When CaNiRh (Imma) is calculated with DFT (r2SCAN), the energy above the convex hull is 12 meV atom⁻¹, the cohesion energy is 4.39 eV/atom, the DOS at E$_{F}$ is 0.60 per eV per atom, the band value of the electronic specific heat coefficient is 4.23 mJ/(mol K²) and the density is 6.86 g/cm³.
We ran r2SCAN+rVV10 on Cs2Mg(SCN)4·2H2O (C2/c) and found that its Cv (T = 50 K) is 124 J/(mol K), its Cv (T = 100 K) is 212 J/(mol K), its Cv (T = 200 K) is 309 J/(mol K), its Cv (T = 298 K) is 359 J/(mol K), its Cv (T = 600 K) is 426 J/(mol K) and its Cv (T = 1000 K) is 462 J/(mol K).
We ran PBEsol+DMFT on Ba$_{2}$Br$_{6}$Cu (I4/mmm) and found that its electronic specific heat coefficient is 6.507 mJ/(mol K²).
When AlFe (Pnma) is calculated with PBEsol+DMFT, the electronic specific heat coefficient is 27.84 mJ/(mol K²).
We ran PBEsol+DMFT on Si$_{4}$VW (P4/nmm) and found that its electronic specific heat coefficient is 4.554 mJ/(mol K²).
We ran PBEsol+DMFT on TaRu3B (Pm-3m) and found that its electronic specific heat coefficient is 3.745 mJ/(mol K²).
We ran PBEsol+DMFT on Ti6Cd2C (Fm-3m) and found that its electronic specific heat coefficient is 53.172 mJ/(mol K²).
We ran DFT (r2SCAN) on B$_{7}$CrHo$_{3}$ (Cmcm) and found that its energy above the convex hull is 0.0 meV atom⁻¹, its DOS at E$_{F}$ is 0.18 per eV per atom, its band value of the electronic specific heat coefficient is 4.7 mJ/(mol K²), its density is 8.24 g/cm³ and its net moment of the non-4f electrons is 0.00 μB per formula unit.
We ran DFT (r2SCAN) on InTi$_{2}$ (I4/mmm) and found that its energy above the convex hull is 0.0 meV atom⁻¹, its cohesion energy is 4.15 eV/atom, its DOS at E$_{F}$ is 0.63 per eV per atom, its band value of the electronic specific heat coefficient is 4.47 mJ/(mol K²) and its density is 6.28 g/cm³.
When Pd$_{5}$In$_{3}$ with Sb substituted for 1 of the 12 In atoms is calculated with DFT (r2SCAN), the volume change on formation from the elements is -13.08 %, the formation enthalpy ΔH$_{f}$ is -0.5697 eV/atom and the energy relative to the lowest-energy decomposition products is 0.0073 eV/atom.
We ran r2SCAN, harmonic on Au$_{7}$K$_{3}$ (Cmmm) and found that its upper-to-lower edge frequency ratio of the lowest phonon band gap (r2SCAN, 1 if no gap) is 1, its r2SCAN zero-point vibrational energy is 16.3 meV atom⁻¹ and its entropy of lattice vibrations at 298 K at the r2SCAN level is 501 J/(mol K).
We ran DFT (PBEsol) on pyrite-type N$_{2}$Sn and found that its lowest optical-branch frequency at the BZ center (negative for an imaginary mode) is 144.9 cm⁻¹, its directionally averaged linear coefficient of thermal expansion (CTE) at room temperature is 5.663 10⁻⁶/K, its mean Gruneisen parameter ⟨γ⟩ (300 K) is 1.283, its isobaric heat capacity at room temperature is 51.90 J/(mol K) and its S at 298.15 K is 45.93 J/(mol K).
When O3-NaCrO2 (R-3m) is calculated with r2SCAN+U, the Cv (T = 50 K) is 4.0 J/(mol K), the Cv (T = 100 K) is 22.8 J/(mol K), the Cv (T = 200 K) is 57.6 J/(mol K), the Cv (T = 298 K) is 75.6 J/(mol K), the Cv (T = 600 K) is 92.8 J/(mol K) and the Cv (T = 1000 K) is 97.2 J/(mol K).
We ran DFT (r2SCAN) on Sc5As4S (I4/m) and found that its energy above the convex hull is 0.0 meV atom⁻¹, its cohesion energy is 5.18 eV/atom, its DOS at E$_{F}$ is 0.21 per eV per atom, its band value of the electronic specific heat coefficient is 4.8 mJ/(mol K²) and its density is 4.63 g/cm³.
When Pd$_{2}$Ti$_{3}$Zn$_{3}$ (Immm) is calculated with DFT (r2SCAN), the energy above the convex hull is 46 meV atom⁻¹, the cohesion energy is 3.75 eV/atom, the DOS at E$_{F}$ is 0.43 per eV per atom, the band value of the electronic specific heat coefficient is 8.16 mJ/(mol K²) and the density is 7.66 g/cm³.
We ran DFT (r2SCAN) on As$_{4}$Ni$_{2}$Pd$_{2}$TiZr$_{2}$ (Pm) and found that its energy above the convex hull is 14 meV atom⁻¹, its cohesion energy is 4.95 eV/atom, its DOS at E$_{F}$ is 0.14 per eV per atom, its band value of the electronic specific heat coefficient is 3.7 mJ/(mol K²) and its density is 7.82 g/cm³.
When the (001) surface of La3FeC3 (Cmcm) (5.4 Å film) is calculated with PBEsol+DMFT, the electronic specific heat coefficient is 22.043 mJ/(mol K²).
We ran DFT (r2SCAN) on GaHfMn (P6$_{3}$/mmc) and found that its energy above the convex hull is 8 meV atom⁻¹, its cohesion energy is 4.54 eV/atom, its DOS at E$_{F}$ is 0.41 per eV per atom, its band value of the electronic specific heat coefficient is 2.88 mJ/(mol K²), its density is 9.97 g/cm³ and its formation energy E$_{f}$ calculated with spin–orbit coupling (SOC) is -0.399 eV/atom.
We ran PBEsol+DMFT on Co$_{5}$W (Cmmm) (-1.2% biaxial strain parallel to (001)) and found that its electronic specific heat coefficient is 33.102 mJ/(mol K²).
We ran r2SCAN+rVV10, harmonic on alpha-Bi$_{2}$O$_{5}$Se (Aem2) and found that its upper-to-lower edge frequency ratio of the lowest phonon band gap (r2SCAN, 1 if no gap) is 1.05, its r2SCAN zero-point vibrational energy is 54.6 meV atom⁻¹ and its entropy of lattice vibrations at 298 K at the r2SCAN level is 221.6 J/(mol K). Measurements on it find a standard entropy of 240 J/(mol K) (polycrystal, 298.15 K, decomposition equilibrium).
When AgLa$_{5}$Si$_{2}$ (I4/mcm) is calculated with DFT (r2SCAN), the energy above the convex hull is 24 meV atom⁻¹, the cohesion energy is 4.48 eV/atom, the DOS at E$_{F}$ is 0.93 per eV per atom, the band value of the electronic specific heat coefficient is 17.52 mJ/(mol K²) and the density is 5.96 g/cm³.
We ran r2SCAN+rVV10 on a-Si$_{30.4}$Ca$_{7.2}$Y$_{4.6}$O$_{23.7}$N$_{34.1}$ (remark: a learned potential made the glass) and found that its phonon contribution to the entropy at room temperature is 1.68 k_B per atom and its zero-point energy per atom is 96.9 meV atom⁻¹.
When Mn$_{5}$Sb$_{4}$ (I4/m) is calculated with DFT (r2SCAN), the energy above the convex hull is 68 meV atom⁻¹, the cohesion energy is 3.07 eV/atom, the DOS at E$_{F}$ is 0.31 per eV per atom, the band value of the electronic specific heat coefficient is 6.48 mJ/(mol K²), the density is 6.25 g/cm³ and the formation energy E$_{f}$ calculated with spin–orbit coupling (SOC) is -0.144 eV/atom.
When CoHf$_{4}$Mn$_{3}$ (P2/m) is calculated with DFT (r2SCAN), the energy above the convex hull is 111 meV atom⁻¹, the cohesion energy is 5.08 eV/atom, the DOS at E$_{F}$ is 0.73 per eV per atom, the band value of the electronic specific heat coefficient is 13.84 mJ/(mol K²), the density is 11.25 g/cm³ and the formation energy E$_{f}$ calculated with spin–orbit coupling (SOC) is -0.108 eV/atom.